Computed values

When Hf2NbS5Te (Cm) (-1.5% uniaxial deformation along [100]) is calculated with LDA, the density of states N(E) averaged over approximately EF ± 0.2 eV is 0.382 states/eV per atom.
When TaMo8 (I4/mmm) (under 3 GPa pressure) is calculated with r2SCAN, the density of states N(E) averaged over approximately EF ± 0.2 eV is 0.482 states/eV per atom.
When TiPdCuAu (I-4m2) is calculated with r2SCAN, the density of states N(E) averaged over approximately EF ± 0.2 eV is 0.529 states/eV per atom, the mean Fermi velocity ⟨vF⟩ is 3.421 10⁵ m/s, the spin polarisation in the vicinity of the Fermi level is 41.84 %, the max. atomic spin moment ms is 0.475 μ_B, the unscreened plasma energy averaged over polarisation directions is 4.009 eV and the bare in-plane plasma frequency ωp,ab is 4.589 eV.
We ran r2SCAN on TaMoSi (P-62m) and found that its density of states N(E) averaged over approximately EF ± 0.2 eV is 0.322 states/eV per atom.
We ran HSE06 on the (101) face of Ir8Pt (I4/mmm) (film thickness 10.4 Å) and found that its density of states N(E) averaged over approximately EF ± 0.2 eV is 0.855 states/eV per atom.
When Ta2MoS4Se2 (P-6m2) (+3% biaxial strain in the (0001) plane, other dimensions held) is calculated with HSE06, the density of states N(E) averaged over approximately EF ± 0.2 eV is 0.416 states/eV per atom.
We ran PBEsol on Sc2SbSe (R-3m) (-1.2% biaxial strain parallel to (11-20)) and found that its density of states N(E) averaged over approximately EF ± 0.2 eV is 0.475 states/eV per atom, its mean Fermi velocity ⟨vF⟩ is 4.916 10⁵ m/s, its strain energy is 3.079 meV/atom and its mean in-plane stress (negative in compression) is -1.906 GPa.
We ran LAK on B2 CoGa (Pm-3m) (+2% uniaxial strain along [001], other dimensions held) (remark: doubtful: the average over energy may be far from the value at the Fermi level itself, and can even change the other way) and found that its density of states N(E) averaged over approximately EF ± 0.2 eV is 0.602 states/eV per atom and its mean Fermi velocity ⟨vF⟩ is 2.410 10⁵ m/s.